{"compound": "orthorhombic CrRh3", "space_group": "Pmmn", "method": "r2SCAN", "E_above_hull [meV atom⁻¹]": 46, "crystal binding energy relative to isolated atoms [eV per atom]": 5.06, "density of states at the Fermi level [per eV per atom]": 1.10, "γ_band [mJ/(mol K²)]": 10.36, "ρ_calc [g/cm³]": 11.06}
{"compound": "tetragonal Ba5In2As", "space_group": "I4/mcm", "method": "r2SCAN", "E_above_hull [meV atom⁻¹]": 70, "crystal binding energy relative to isolated atoms [eV per atom]": 2.90, "density of states at the Fermi level [per eV per atom]": 0.59, "γ_band [mJ/(mol K²)]": 11.20, "ρ_calc [g/cm³]": 4.99}
{"compound": "hexagonal CuIn3Ga3Ge2", "space_group": "P-62m", "method": "r2SCAN", "E_above_hull [meV atom⁻¹]": 139, "crystal binding energy relative to isolated atoms [eV per atom]": 2.94, "density of states at the Fermi level [per eV per atom]": 0.37, "γ_band [mJ/(mol K²)]": 7.92, "ρ_calc [g/cm³]": 7.07}
{"compound": "orthorhombic Mg2Pt3Au3", "space_group": "Pmmm", "method": "r2SCAN", "E_above_hull [meV atom⁻¹]": 5, "crystal binding energy relative to isolated atoms [eV per atom]": 4.39, "density of states at the Fermi level [per eV per atom]": 0.26, "γ_band [mJ/(mol K²)]": 4.88, "ρ_calc [g/cm³]": 15.81, "spin-orbit-corrected formation energy per atom [eV per atom]": -0.539}
{"compound": "hexagonal Zr6NiPb2", "space_group": "P-62m", "method": "r2SCAN", "E_above_hull [meV atom⁻¹]": 0.0, "crystal binding energy relative to isolated atoms [eV per atom]": 5.28, "density of states at the Fermi level [per eV per atom]": 0.86, "γ_band [mJ/(mol K²)]": 18.36, "ρ_calc [g/cm³]": 8.53, "spin-orbit-corrected formation energy per atom [eV per atom]": -0.349}
{"compound": "Th2IrCl2", "space_group": "C2/m", "method": "r2SCAN+rVV10", "E_above_hull [meV atom⁻¹]": 0.0, "crystal binding energy relative to isolated atoms [eV per atom]": 6.34, "density of states at the Fermi level [per eV per atom]": 0.66, "γ_band [mJ/(mol K²)]": 7.85, "ρ_calc [g/cm³]": 8.57, "spin-orbit-corrected formation energy per atom [eV per atom]": -1.741}
{"compound": "tetragonal Y2Ag3ZnAl4", "space_group": "P-4m2", "method": "r2SCAN", "E_above_hull [meV atom⁻¹]": 52, "crystal binding energy relative to isolated atoms [eV per atom]": 3.63, "density of states at the Fermi level [per eV per atom]": 0.40, "γ_band [mJ/(mol K²)]": 9.4, "ρ_calc [g/cm³]": 5.75}
{"compound": "tetragonal YSc14Zr", "space_group": "P4/mmm", "method": "r2SCAN", "E_above_hull [meV atom⁻¹]": 78, "crystal binding energy relative to isolated atoms [eV per atom]": 4.06, "density of states at the Fermi level [per eV per atom]": 1.02, "γ_band [mJ/(mol K²)]": 38.4, "ρ_calc [g/cm³]": 3.31}
{"compound": "monoclinic KMn5Br12", "space_group": "C2/m", "method": "r2SCAN+U+rVV10", "E_above_hull [meV atom⁻¹]": 49, "density of states at the Fermi level [per eV per atom]": 0.29, "γ_band [mJ/(mol K²)]": 12.2, "ρ_calc [g/cm³]": 4.17}
{"compound": "tetragonal Ti2NiZn", "space_group": "P4mm", "method": "r2SCAN", "E_above_hull [meV atom⁻¹]": 46, "crystal binding energy relative to isolated atoms [eV per atom]": 4.16, "density of states at the Fermi level [per eV per atom]": 0.65, "γ_band [mJ/(mol K²)]": 6.08, "ρ_calc [g/cm³]": 6.40}
{"compound": "cubic U4Tc7Ge6", "space_group": "Im-3m", "method": "r2SCAN", "E_above_hull [meV atom⁻¹]": 0.0, "crystal binding energy relative to isolated atoms [eV per atom]": 5.71, "density of states at the Fermi level [per eV per atom]": 0.50, "γ_band [mJ/(mol K²)]": 20.1, "ρ_calc [g/cm³]": 11.95, "spin-orbit-corrected formation energy per atom [eV per atom]": -0.524}
{"compound": "orthorhombic GdNi2SiH", "space_group": "Cmcm", "method": "r2SCAN", "E_above_hull [meV atom⁻¹]": 0.0, "crystal binding energy relative to isolated atoms [eV per atom]": 4.77, "density of states at the Fermi level [per eV per atom]": 0.31, "γ_band [mJ/(mol K²)]": 3.70, "ρ_calc [g/cm³]": 7.96}
{"compound": "LaSb2O6", "space_group": "P-31m", "method": "r2SCAN", "E_above_hull [meV atom⁻¹]": 153, "crystal binding energy relative to isolated atoms [eV per atom]": 4.97, "density of states at the Fermi level [per eV per atom]": 0.25, "γ_band [mJ/(mol K²)]": 5.22, "ρ_calc [g/cm³]": 5.96, "spin-orbit-corrected formation energy per atom [eV per atom]": -2.067}
{"compound": "rhombohedral Ti2CBi", "space_group": "R-3m", "method": "r2SCAN", "E_above_hull [meV atom⁻¹]": 81, "crystal binding energy relative to isolated atoms [eV per atom]": 5.41, "density of states at the Fermi level [per eV per atom]": 0.69, "γ_band [mJ/(mol K²)]": 6.48, "ρ_calc [g/cm³]": 8.16, "spin-orbit-corrected formation energy per atom [eV per atom]": -0.571}
{"compound": "Zr3NiAs2", "space_group": "Pnma", "method": "r2SCAN", "E_above_hull [meV atom⁻¹]": 19, "crystal binding energy relative to isolated atoms [eV per atom]": 5.62, "density of states at the Fermi level [per eV per atom]": 0.53, "γ_band [mJ/(mol K²)]": 7.50, "ρ_calc [g/cm³]": 7.43}
{"compound": "monoclinic Co2Ni2Pt3", "space_group": "C2/m", "method": "r2SCAN", "E_above_hull [meV atom⁻¹]": 90, "crystal binding energy relative to isolated atoms [eV per atom]": 5.16, "density of states at the Fermi level [per eV per atom]": 0.84, "γ_band [mJ/(mol K²)]": 13.93, "ρ_calc [g/cm³]": 15.17, "spin-orbit-corrected formation energy per atom [eV per atom]": -0.036}